WSnS4 (Cm) | vdW-DF-cx | volume of the conventional unit cell (12 atoms): 245.1 Å³
EuGe2-type BaSi2 | WC | conventional cell volume: 74.00 Å³ | number of formula units Z: 1
CdHfO3 (C2/m) | DFT-PBEsol (remark: doubtful) | unit-cell volume (Z = 4): 271.4 Å³
VP4O12 (C2/c) | r2SCAN+U | volume of the conventional unit cell: 869.0 Å³ | number of formula units Z: 4
NiAs-type MgTe (P63/mmc) | DFT (r2SCAN) | cell volume (4 atoms): 105.0 Å³
AlYO3 (P3m1) | DFT-PBE | conventional cell volume (5 atoms): 63.14 Å³ | volume per atom: 12.63 Å³
TiCo2Al2 (I4/mmm) | DFT (LDA) | conventional cell volume (Z = 2): 125.4 Å³
GaAlNP (P3m1) | DFT (r2SCAN) | cell volume (Z = 1): 62.01 Å³
ZrGe2 (Cmcm) | MACE-MPA-0 (machine-learned potential) | cell volume (12 atoms): 218.6 Å³
BaPd(IO3)4 (P1) | HSE06+D3 | unit cell volume: 286.2 Å³ | number of atoms in the cell: 18 | volume per atom: 15.90 Å³
LuHBrI (P3m1) | r2SCAN+D3(BJ) | unit-cell volume (Z = 4): 371.5 Å³
cubic LaAlO3 (Pm-3m) | r2SCAN+D3(BJ)-ATM | unit cell volume (Z = 1): 53.95 Å³ | volume per atom: 10.79 Å³